## hexagonal Pt9 Sc5 Si7 [P-6, hexagonal]
r2SCAN meta-GGA results
Drude plasma frequency: 1.39 eV
square root of the mean-square Fermi velocity: 2.67 ×10⁵ m/s
ρ0λ product: 69.9 ×10⁻¹⁶ Ω m²
ħω_p,min: 1.13 eV
largest intraband plasma frequency: 1.80 eV
ρλ product along the best axis: 42.7 ×10⁻¹⁶ Ω m²